Computed values

TiWBa2O6 in Fm-3m (constrained to the Sr2WTiO6 lattice) was studied in PBEsol+DMFT, where its electronic heat capacity coefficient γ equals 8.28 mJ/(mol K²).
Within DFT-r2SCAN, Mn2CuAl in P4mm is found to have an energy above hull of 67 meV/atom, a cohesive energy of 3.64 eV/atom, a states at Fermi level of 0.41 per eV per atom, an unenhanced Sommerfeld coefficient of 3.84 mJ/(mol K²) and a density of 6.18 g/cm³.
amorphous HfTiTaOx (Hf:Ti:Ta = 42:31:27) was studied in r2SCAN+rVV10 (remark: a learned potential made the glass), where its vibrational entropy at 300 K equals 2.31 k_B per atom and its zero-point energy equals 71.6 meV/atom.
Within DFT-r2SCAN, AuGeSiP3 in Cm is found to have a vibrational entropy (50 K) of 22.8 J/(mol K), a vibrational entropy (100 K) of 56.4 J/(mol K), a vibrational entropy (200 K) of 118.8 J/(mol K), a vibrational entropy (298 K) of 166.8 J/(mol K), a vibrational entropy (600 K) of 263.4 J/(mol K) and a vibrational entropy (1000 K) of 337.8 J/(mol K).
Within DFT-r2SCAN, Rh4Mg8B in Fd-3m is found to have a heat capacity at constant pressure at 300 K of 300 J/(mol K), a specific heat at 300 K of 0.487 J/(g K) and an electrons part of heat capacity of 4 J/(mol K).
Mg5CaP4 in P-3m1 was studied in PET-OMAD-S (machine-learned potential), where its lowest optical phonon at the zone centre (negative if imaginary) equals 88.00 cm⁻¹, its mean linear thermal expansion coefficient at 300 K equals 15.77 10⁻⁶/K, its mean Grüneisen parameter at 300 K equals 1.475, its heat capacity at constant pressure at 300 K equals 228.9 J/(mol K) and its entropy at 298.15 K equals 267.5 J/(mol K).
Within PBEsol+DMFT, TaHfMoC3 in Imm2 is found to have an electronic heat capacity coefficient γ of 5.928 mJ/(mol K²).
Within DFT-r2SCAN, La10In3Sn3 in P-62m is found to have an energy above hull of 38 meV/atom, a cohesive energy of 4.17 eV/atom, a states at Fermi level of 0.67 per eV per atom, an unenhanced Sommerfeld coefficient of 25.4 mJ/(mol K²), a density of 6.21 g/cm³ and a formation energy with spin-orbit coupling of -0.661 eV/atom.